DFT results

LAK gives Hf$_{5}$TiZr$_{2}$O$_{2}$ [I4/mmm, no. 139] a DOS within ~0.4 eV of E$_{F}$ of 0.667 states/eV per atom. DFT-HSE06 gives PdW$_{15}$ [Cmmm, no. 65] (mid pair) a DOS within ~0.4 eV of E$_{F}$ of 0.393 states/eV per atom. rVV10 predicts that neutral H$_{\mathrm{i}}$ in ZrNbTe$_{4}$ [P-3m1, no. 164] (cell size N$_{atoms}$ = 24) has a DOS within ~0.4 eV of E$_{F}$ of 0.487 states/eV per atom. DFT-HSE06 predicts that Pb3SiGe4 [Pmm2] has a DOS within ~0.4 eV of E$_{F}$ of 0.156 states/eV per atom and a formation energy referenced to the Pmm2 phases of Pb$_{3}$Ge$_{5}$ and Pb$_{3}$Si$_{5}$ of 2.821 meV per atom. SG4 gives Ba$_{3}$Rh$_{3}$CuIr$_{2}$Sn$_{6}$ [F222, no. 22] a DOS within ~0.4 eV of E$_{F}$ of 0.556 states/eV per atom. DFT-r2SCAN gives AuZn [Pmma, no. 51] (remark: doubtful) a DOS within ~0.4 eV of E$_{F}$ of 0.225 states/eV per atom and a maximum zone-centre vibrational frequency of the computational cell of 169.9 cm-1. DFT-PBEsol predicts that Cs4CrGeBr12 [R-3m] (-3% uniaxial strain along [0001]) has a DOS within ~0.4 eV of E$_{F}$ of 0.757 states/eV per atom, a spin polarization around the Fermi energy of 30.51 %, a largest local magnetic moment (spin contribution) of 2.161 Bohr magnetons, an elastic strain energy of 1.929 meV per atom and an axial stress under uniaxial loading (tensile positive) of -0.632 GPa. DFT-r2SCAN predicts that PtAgGa$_{2}$ [Pmc2$_{1}$, no. 26] (remark: doubtful) has a DOS within ~0.4 eV of E$_{F}$ of 0.243 states/eV per atom. DFT-PBEsol predicts that neutral H$_{\mathrm{i}}$ in La$_{3}$GeN [C2/m, no. 12] (cell size N$_{atoms}$ = 30) has a DOS within ~0.4 eV of E$_{F}$ of 0.647 states/eV per atom. DFT-r2SCAN predicts that Hf$_{\mathrm{Sc}}$ in ScRhAu$_{2}$ [I4/mmm, no. 139] (1-in-9 replacement) has a DOS within ~0.4 eV of E$_{F}$ of 0.384 states/eV per atom. WC predicts that manganese(III) fluoride [Pm-3m, no. 221] (FM) has a DOS within ~0.4 eV of E$_{F}$ of 0.143 states/eV per atom, a spin polarization around the Fermi energy of 99.88 % and a largest local magnetic moment (spin contribution) of 3.453 Bohr magnetons. When MnF3 (monoclinic, C2/c) is measured, the ordered moment is 4 μB (for Mn, 4.2 K). HSEsol gives GdAgSi [P-62m] a DOS within ~0.4 eV of E$_{F}$ of 0.140 states/eV per atom, a spin polarization around the Fermi energy of 4.77 % and a largest local magnetic moment (spin contribution) of 7.085 Bohr magnetons. SCAN+rVV10 predicts that InGa4AlNSb5 [Cm] has a DOS within ~0.4 eV of E$_{F}$ of 0.141 states/eV per atom. SOGGA predicts that P$_{\mathrm{S}}$ (site 3 of 3) in Sc$_{2}$Ge$_{3}$S$_{3}$Te$_{3}$ [R3m, no. 160] (with 16.7% phosphorus) has a DOS within ~0.4 eV of E$_{F}$ of 0.284 states/eV per atom. BLYP predicts that Ag$_{12}$In$_{3}$Bi [Im-3m, no. 229] (under uniaxial strain of -1.2% in the [001] direction) (remark: doubtful: the k-mesh, or the interpolation on it, may be too coarse) has a DOS within ~0.4 eV of E$_{F}$ of 0.308 states/eV per atom. DFT-r2SCAN predicts that neutral V$_{\mathrm{Ge}}$ (4-fold site) in NiNbGe$_{2}$ [P4/nmm, no. 129] (cell size N$_{atoms}$ = 32) has a DOS within ~0.4 eV of E$_{F}$ of 0.544 states/eV per atom, a spin polarization around the Fermi energy of -9.44 % and a largest local magnetic moment (spin contribution) of 0.344 Bohr magnetons. MVS gives Ti$_{5}$NbIr$_{6}$ [Immm, no. 71] a DOS within ~0.4 eV of E$_{F}$ of 0.576 states/eV per atom. DFT-PBEsol predicts that a neutral Sc vacancy (next to 7 Al, 1 In and 6 Sc) in Sc6InAl5 [Immm] (24-atom cell) has a DOS within ~0.4 eV of E$_{F}$ of 0.627 states/eV per atom. SCAN gives GaSn15Si12Ge20 [P1] a DOS within ~0.4 eV of E$_{F}$ of 0.097 states/eV per atom. HSE12 predicts that Zr$_{2}$PtPdCu$_{2}$In$_{2}$ [P-4m2, no. 115] has a DOS within ~0.4 eV of E$_{F}$ of 0.270 states/eV per atom. DFT-PBEsol gives Br$_{\mathrm{S}}$ in WC-type hafnium monosulfide (1-in-18 replacement) a DOS within ~0.4 eV of E$_{F}$ of 0.254 states/eV per atom. r2SCAN+rVV10 predicts that Mo$_{3}$Co$_{3}$Al$_{2}$ [R32, no. 155] has a DOS within ~0.4 eV of E$_{F}$ of 0.840 states/eV per atom. DFT-PBEsol predicts that Y3Zn2CdIn6 [C2/m] (+1% uniaxial strain along [010]) has a DOS within ~0.4 eV of E$_{F}$ of 0.361 states/eV per atom, an elastic strain energy of 0.730 meV per atom and an axial stress under uniaxial loading (tensile positive) of 1.043 GPa. DFT (LDA) gives Hf$_{2}$ZrTiN$_{2}$ [Pm, no. 6] ((1+1) SL) a DOS within ~0.4 eV of E$_{F}$ of 0.767 states/eV per atom. DFT-r2SCAN predicts that neutral V$_{\mathrm{Cd}}$ in Pb$_{2}$CdSnTe$_{4}$ [P4mm, no. 99] (cell size N$_{atoms}$ = 32) has a DOS within ~0.4 eV of E$_{F}$ of 0.385 states/eV per atom. HSEsol gives neutral V$_{\mathrm{Zn}}$ (site 1 of 4) in YPd$_{4}$Zn$_{8}$ [C2/m, no. 12] (cell size N$_{atoms}$ = 26) a DOS within ~0.4 eV of E$_{F}$ of 0.360 states/eV per atom. r2SCAN+rVV10 predicts that Ni$_{\mathrm{Co}}$ (site 4 of 5) in Co$_{5}$Pt$_{7}$ [Cm, no. 8] (1-in-15 replacement) has a DOS within ~0.4 eV of E$_{F}$ of 0.823 states/eV per atom, a spin polarization around the Fermi energy of -47.79 %, a net spin magnetic moment per cell of 36.74 Bohr magnetons and a largest local magnetic moment (spin contribution) of 2.223 Bohr magnetons. r2SCAN+D3(BJ) predicts that neutral V$_{\mathrm{As}}$ (site 2 of 4) in Ga$_{6}$NAs$_{4}$Sb [Cm, no. 8] (cell size N$_{atoms}$ = 36) has a DOS within ~0.4 eV of E$_{F}$ of 0.108 states/eV per atom. DFT-PBEsol gives a sheet of Zr2VSe6 a DOS within ~0.4 eV of E$_{F}$ of 0.444 states/eV per atom, a spin polarization around the Fermi energy of 63.90 % and a largest local magnetic moment (spin contribution) of 1.112 Bohr magnetons. DFT-HSE06 predicts that neutral V$_{\mathrm{Sn}}$ in La$_{5}$Sn$_{2}$O$_{12}$ [C2/m, no. 12] (cell size N$_{atoms}$ = 38) has a DOS within ~0.4 eV of E$_{F}$ of 0.633 states/eV per atom. r2SCAN+SOC gives W$_{\mathrm{Rh}}$ (12-fold site) in Rh$_{2}$Al$_{5}$ [P6$_{3}$/mmc, no. 194] (1-in-8 replacement) a DOS within ~0.4 eV of E$_{F}$ of 0.289 states/eV per atom. rev-vdW-DF2 gives VSn$_{2}$TaTe$_{7}$Se [Pm, no. 6] (at 2 GPa) a DOS within ~0.4 eV of E$_{F}$ of 0.524 states/eV per atom.